First-principles data

compound	space group	case	method	remark	result	measured
melt-quenched amorphous Se81Sb13In6	-	-	r2SCAN+rVV10	a learned potential made the glass	density 4.76 g/cm³	-
HoPt3	Pm-3m, cubic	-	DFT-r2SCAN	-	lattice constant a 4.079 Å	a = 4.058 Å (ordered Cu3Au type)
Fe2Pd5Pt5	C2/m, monoclinic	-	r2SCAN + SOC	-	magnetic anisotropy constant 4.21 MJ/m³; magnetic anisotropy energy 2.3 meV per magnetic atom; magnetic anisotropy field 16 T; magnetic hardness parameter 3.37; bound on the energy product 93 kJ/m³; spin magnetisation 0.68 T	-
BaZnF4	Cmc21, orthorhombic	-	revTPSS	-	isotropic shear modulus 24.5 GPa; isotropic Young's modulus 64.3 GPa; isotropic Poisson's ratio 0.312; elastic constant C11 133 GPa; elastic constant C12 41.4 GPa; elastic constant C13 62.5 GPa	-
PbSnTe2 (10-14)	R3m, rhombohedral	top layer Te, then Pb, from the bulk band edges	r2SCAN+rVV10	-	surface electron affinity 3.7 eV	-
LaPt4Zn	Cmmm	-	DFT-r2SCAN	-	mean Bader charge (La) 1.74 e; mean Bader charge (Pt) -0.58 e; mean Bader charge (Zn) 0.56 e	-
Li8CdGa2	R-3m, rhombohedral	-	DFT-r2SCAN	-	electrons per atom (filled shells, Cd 4d) 10; band centre from the Fermi level (filled shells, Cd 4d) -9.02 eV; electrons per atom (filled shells, Ga 4s) 1.4; band centre from the Fermi level (filled shells, Ga 4s) -5.93 eV; electrons per atom (filled shells, Ga 4p) 3.0; band centre from the Fermi level (filled shells, Ga 4p) -1.58 eV	-
TeO3	C2/m	-	r2SCAN+rVV10	-	bulk modulus 61 GPa	-
ordered CdTe0.75Se0.25	R3m, rhombohedral	-	r2SCAN+rVV10	-	volume 33 Å³/atom	-
WO3	P6/mmm, hexagonal	on the lattice of UO3	DFT-r2SCAN	-	mean distance to the nearest neighbour 2.153 Å; mean distance from the W site to its 8 nearest neighbours 2.200 Å	-
AuRhF6	C2/m, monoclinic	-	r2SCAN+rVV10	-	energy above hull 102 meV/atom; cohesive energy 3.26 eV/atom; density 6.75 g/cm³; formation energy with spin-orbit coupling -1.402 eV/atom	-
CaRhGaGe2	I-4m2	-	DFT-r2SCAN	-	density 6.52 g/cm³	-
Cs3Rb3MgF8	R-3m, rhombohedral	-	DFT-r2SCAN	-	mean Bader charge (Cs) 0.90 e; mean Bader charge (Rb) 0.89 e; mean Bader charge (Mg) 1.80 e; mean Bader charge (F) -0.89 e	-
Ta4NbW4	I4/mmm	-	DFT-r2SCAN	metallic, and in good metals electrons carry most of the heat	bulk over shear modulus 3.61; longitudinal sound speed 4.45 km/s; transverse sound speed 2.00 km/s; mean sound speed 2.26 km/s; Debye temperature 262 K; minimum lattice thermal conductivity 0.71 W/(m K)	-
Ce(001) on ThO2(111) (fluorite structure)	-	-	r2SCAN+rVV10	this method failed a lab check: a work of adhesion's change between two substrates	work of separation 1.27 J/m²; work of adhesion (at most twice the metal's surface energy) 1.27 J/m²; contact angle 97.6 degrees	-
Bi2STeCl2	P3m1, trigonal	-	rVV10	-	shear modulus (Hill average) 12.97 GPa; Young's modulus (Hill average) 33.50 GPa; elastic constant C11 56.54 GPa; elastic constant C12 23.23 GPa	-
Mg2Zn3Se4Te	R3m, rhombohedral	-3.6% uniaxial strain along [1-100], other dimensions held	DFT-HSE06	-	lowest optical phonon at the zone centre (negative if imaginary) 26.10 cm⁻¹	-
BN	Fmm2, orthorhombic	-	r2SCAN+rVV10	-	highest mode slope 4.8 cm-1/GPa; highest mode Gruneisen parameter 0.12; least Gruneisen parameter of modes from 50 cm-1 -0.23; bulk modulus 35 GPa	BN (zinc blende, F-43m): bulk modulus = 400 GPa (300 K)
InTa(PO4)2(SO4)	Cc, monoclinic	Ta-site Ti	r2SCAN with HSE06 band edges	further charges may be stable	transition level above valence band (0/-1) 1.67 eV; transition level below conduction band (0/-1) 3.37 eV; transition level above valence band (-1/-2) 4.81 eV; transition level below conduction band (-1/-2) 0.23 eV	-
La2HgO4	P-3m1	temperature: 300	Boltzmann equation in r2SCAN	-	mean lattice thermal conductivity in r2SCAN at 300 K 6.2 W/(m K); lattice thermal conductivity in its worst direction at 300 K by the Boltzmann equation in r2SCAN 5.44 W/(m K); ratio of the best direction's lattice thermal conductivity to the worst's at 300 K by the Boltzmann equation in r2SCAN 1.20; mean width of the phonons, as a share of their frequency, at 300 K by the Boltzmann equation in r2SCAN 2.60 %; share of the lattice thermal conductivity that is tunnelling between modes at 300 K by the Boltzmann equation in r2SCAN 2.20 %	-
ordered Cd0.5Zn0.5S	Cm, monoclinic	-	DFT-r2SCAN	signs depend on the cell's orientation	piezoelectric strain coefficient (d31) 1.0 pC/N; piezoelectric strain coefficient (d32) -2.5 pC/N; piezoelectric strain coefficient (d33) 1.3 pC/N; piezoelectric strain coefficient (d35) -4.5 pC/N	-
Ca2Ni3CuGa4	P-4m2, tetragonal	neutral antisite Cu on the Ga sublattice (site 3 of 3), 30-atom cell, from the pure elements	DFT-PBEsol	-	defect formation energy 1.0 eV	-
YRhF6	R-3, rhombohedral	at 600 K	DFT-r2SCAN	-	lattice thermal conductivity 1.5 W/(m K); isotopically pure lattice thermal conductivity 1.5 W/(m K); lattice thermal conductivity in 100 nm grains 1.4 W/(m K); lattice thermal diffusivity 0.57 mm²/s; isochoric heat capacity 2.69 MJ/(m³ K); heat capacity weighted anharmonic linewidth percent of frequency 8.0	-
Fe5As	Cmmm, orthorhombic	-	DFT-PBEsol	-	lattice constant a 2.913 Å; lattice constant b 11.84 Å; lattice constant c 3.893 Å; density 8.757 g/cm³; mean distance to the nearest neighbour 2.427 Å	-